When the barium strontium iron oxide BaSr$_{2}$Fe$_{3}$O$_{9}$ [P$\bar{3}$m1] is calculated with r²SCAN, the volume per atom is 11.6 A^3/atom.
When LaAg2Ga [Amm2] is calculated with r²SCAN, the Ga 4s PDOS per atom integrated over occupied states is 1.2, the normalized first moment of the occupied Ga 4s projected density of states about E$_{F}$ is -6.38 eV, the Ga 4p PDOS per atom integrated over occupied states is 2.4 and the normalized first moment of the occupied Ga 4p projected density of states about E$_{F}$ is -2.44 eV.
We ran HSE06 + spin-orbit coupling on electrons in Ca(HSeO3)2·H2O [P-1] and found that its maximum S²σ/τ at 300 K is 7.2 ×10¹⁰ W/(m K² s), its maximum S²σ/τ at 600 K is 14 ×10¹⁰ W/(m K² s) and its maximum S²σ/τ at 900 K is 16 ×10¹⁰ W/(m K² s).
We ran AM05 on ordered Ba$_{0.5}$Ca$_{0.5}$TiO$_{3}$ [R3] (remark: doubtful) and found that its conduction-band effective mass is 3.84 mₑ.
We ran MACE-MPA-0 (machine-learned potential) on 1T-PdSe2 [P-3m1] (+2% uniaxial strain along [0001]) and found that its lowest q = 0 optical phonon frequency ν$_{opt}$ (minus sign if imaginary) is 104.8 cm⁻¹.
When the vanadium nitride (100)/single-layer phosphorene contact is calculated with r2SCAN+rVV10 with HSE06 band edges (remark: this method failed a lab check: a barrier's change between two contacts, against spectra), the electron injection barrier is 0.254 eV and the hole injection barrier is 1.26 eV.
When MgGePAs [I212121] (on the lattice of MgSnPAs) is calculated with HSE06, the calculated energy gap is 1.31 eV.
Experiment gives Ga2O3 (C2/m) a cohesive energy of 4.94 eV per atom (heats of formation). Experiment gives Ga2O3 (α, R-3c) a density of 6.44 g/cm³ (X-ray density). We ran r²SCAN on the gallium oxide Ga$_{2}$O$_{3}$ [R3m] and found that its energy above the ground-state hull is 87 meV per atom, its E$_{coh}$ is 4.84 eV per atom and its density is 6.11 g/cm^3.
When boron arsenide (110)/praseodymium nitride (100) is calculated with r2SCAN+rVV10, the ideal work of separation (W$_{sep}$) is 0.56 J/m2, the shortest distance across the interface is 3.11 angstrom and the interfacial dipole is 1.25 eV.
We ran r²SCAN on YSc$_{4}$Al$_{5}$ intermetallic [P4/mmm] and found that its V$_{zz}$ at the Y nucleus is -1.56 ×10²¹ V/m² and its EFG asymmetry parameter η at the Y site is 0.00.
When substitutional F on the Te site in barium scandium telluride BaSc$_{2}$Te$_{4}$ [Pnma] (growth environment most conducive to this defect, lattice site 4c (0.09, 0.25, 0.57)) is calculated with r2SCAN+rVV10 with HSE06 band edges, the defect formation energy E^f for a mid-gap Fermi level is 0.96 eV.
When δ-TaNO ((001) plane strained biaxially by -3%) is calculated with MS0, the strain energy is 27.13 meV per atom and the average in-plane stress (σ$_{xx}$ + σ$_{yy}$)/2 (tensile > 0) is -10.02 GPa.